DFT results

We ran PBEsol on PtPb4 (Ccce, no. 68) and found that its cell volume is 539.8 Å³ and its number of atoms in the cell is 20.
We ran vdW-DF3-opt1 on In2Al2AsSb3 (P3m1, no. 156) and found that its cell volume V is 242.2 Å³ and its number of formula units Z is 1.
When FeCo4 (I4/m, no. 87) is calculated with HISS (remark: doubtful: it relaxed to a cell whose proportions differ from the given one's by over 8%), the unit cell volume is 122.8 Å³ and the number of formula units Z is 2.
When ScBiAl2O6 (R32, no. 155) is calculated with PBEsol, the conventional cell volume (hexagonal axes, Z = 3) is 303.8 Å³.
When CaCu4As2 (R-3m) is calculated with MACE-MPA-0 (machine-learned potential), the unit cell volume (hexagonal axes, Z = 3) is 341.4 Å³.
When (CNCl)2(CO2) (C2/m, no. 12) is calculated with r2SCAN+D4, the cell volume V (Z = 2) is 330.1 Å³.
We ran r²SCAN on LuAgAl (P-62m) and found that its unit cell volume (Z = 3) is 181.5 Å³ and its volume per atom is 20.17 Å³.
When Dy2CuP2 (P63/mmc, no. 194) is calculated with r²SCAN, the volume of the unit cell is 192.5 Å³ and the number of formula units Z is 2.
We ran optB86b-vdW on europium oxysulfate (C2/c, no. 15) and found that its volume of the conventional unit cell is 449.3 Å³ and its number of atoms in the cell is 36.
We ran SevenNet-l3i5 (machine-learned potential) on Ca2MgRhO6 (R-3, no. 148) and found that its volume of the conventional unit cell (hexagonal axes, Z = 3) is 355.1 Å³ and its volume per atom is 11.84 Å³.
When CsOH·3H2O (Cm, no. 8) is calculated with r2SCAN+rVV10, the unit-cell volume is 234.0 Å³, the number of formula units Z is 2 and the volume per atom is 9.750 Å³.
We ran SevenNet-l3i5 (machine-learned potential) on Sr2PbO4-type cadmium stannate and found that its cell volume V (14 atoms) is 186.4 Å³.
When L12 TiZn3 (Pm-3m, no. 221) is calculated with LDA, the cell volume is 55.44 Å³, the number of atoms in the cell is 4 and the volume per atom is 13.86 Å³.
We ran PBEsol on AgCuZnAl (P4mm, no. 99) and found that its conventional cell volume is 56.00 Å³ and its number of formula units Z is 1.
When K4Cd4W3MoTe8Cl12 (R3, no. 146) is calculated with r2SCAN+rVV10, the unit cell volume (hexagonal axes) is 2635 Å³ and the number of atoms in the cell is 96.
We ran PBE on KMgFeH7 (R3, no. 146) and found that its volume of the unit cell (hexagonal axes, 30 atoms) is 294.6 Å³ and its volume per atom is 9.820 Å³.